## Ruddlesden-Popper Cs2CdCl4
r2SCAN+rVV10 results
conventional cell volume (14 atoms): 461.3 Å³
volume per atom: 32.95 Å³

## W2AlSi3 [P4mm, tetragonal]
LDA results
unit cell volume (6 atoms): 81.61 Å³

## C18H10F2N2Te4 [P-1]
r2SCAN+D3(BJ) results
volume of the unit cell: 448.4 Å³
number of atoms in the cell: 36
volume per atom: 12.45 Å³

## LaSc2MgPd4 [R-3m]
r2SCAN results
cell volume (hexagonal axes): 475.7 Å³
number of formula units Z: 3

## SnP2S6 [R3, rhombohedral]
HSE06+D3 results
cell volume V (hexagonal axes): 580.2 Å³
number of formula units Z: 3

## ordered In0.5Ga0.5As0.75Sb0.25 [Cm, monoclinic]
PET-OMAD-S (machine-learned potential) results
cell volume V: 428.2 Å³
number of atoms in the cell: 16

## ZrMoN [P3m1, trigonal]
r2SCAN results
unit-cell volume (3 atoms): 42.22 Å³

## BaLaF5 [C2/c, monoclinic]
r2SCAN+rVV10 results
cell volume V (Z = 4): 454.2 Å³
volume per atom: 16.22 Å³

## CsTaSe6 [C2]
r2SCAN+rVV10 results
volume of the unit cell: 989.8 Å³
number of formula units Z: 4

## ZrV2B6 [P6/mmm, hexagonal]
PBE results
cell volume: 77.67 Å³
number of atoms in the cell: 9

## bcc Na
PBEsol results
unit cell volume (2 atoms): 72.73 Å³

## Ca3Al2P4 [C2/c]
r2SCAN+rVV10 results
unit-cell volume (36 atoms): 792.0 Å³

## CuPt-ordered In0.5Ga0.5Sb
PET-OMAD-S+D3(BJ) (machine-learned potential) results
unit cell volume (hexagonal axes, 12 atoms): 364.7 Å³
volume per atom: 30.39 Å³

## YScPt2Ag2 [Pm, monoclinic]
PBEsol results
unit cell volume: 112.2 Å³
number of formula units Z: 1

## CsGaSnTe4 [P4/nbm, tetragonal]
r2SCAN+rVV10 results
unit cell volume: 571.9 Å³
number of atoms in the cell: 14

## VPtNi [Imm2, orthorhombic]
PBEsol results
unit cell volume (6 atoms): 75.90 Å³

## AuSi [P63/mmc, hexagonal]
PBEsol results
volume of the conventional unit cell: 70.52 Å³
number of formula units Z: 2

## Y2Co3RhB4C2 [C222]
PBEsol results
unit cell volume (24 atoms): 259.8 Å³

## Np3Se4 [I-43d, cubic]
PBEsol results
unit cell volume: 624.0 Å³
number of formula units Z: 4

## Y2N [R-3m, rhombohedral]
vdW-DF-cx results
cell volume V (hexagonal axes): 368.7 Å³
number of formula units Z: 6

## InAl3O6 [R-3]
MACE-MPA-0+D3(BJ) (machine-learned potential) results
unit cell volume (hexagonal axes): 315.5 Å³
number of formula units Z: 3

## Cs2Pb2Cl5Br [Amm2, orthorhombic]
BEEF-vdW results
unit cell volume: 776.8 Å³
number of formula units Z: 2

## Ga4TeSe2S [Cm]
HSE06+D3(BJ) results
unit cell volume: 387.4 Å³
number of formula units Z: 2

## Cs2OsCl6 [Fm-3m]
PBEsol results
volume of the unit cell (36 atoms): 1042 Å³

## Mg3BN3 [P4/mmm, tetragonal]
PBEsol results
conventional cell volume: 74.51 Å³
number of formula units Z: 1

## Fe3Pt4Al [P4/mmm, tetragonal]
r2SCAN results
cell volume V: 112.3 Å³
number of atoms in the cell: 8

## SrVN2 [P4/nmm, tetragonal]
r2SCAN results
unit cell volume (Z = 2): 110.8 Å³

## NaFeGeF7 [Imma]
r2SCAN results
unit cell volume: 571.6 Å³
number of atoms in the cell: 40
volume per atom: 14.29 Å³

## InGaO3 II
vdW-DF-cx results
volume of the unit cell (Z = 2): 116.4 Å³

## GdHICl [P-3m1, trigonal]
r2SCAN+rVV10 results
volume of the unit cell: 187.4 Å³
number of formula units Z: 2

## Li2O2 [P21/c, monoclinic]
r2SCAN results
cell volume V: 79.52 Å³
number of formula units Z: 2

## LiF [P63/mmc, hexagonal]
r2SCAN results
conventional cell volume: 37.28 Å³
number of atoms in the cell: 4
volume per atom: 9.320 Å³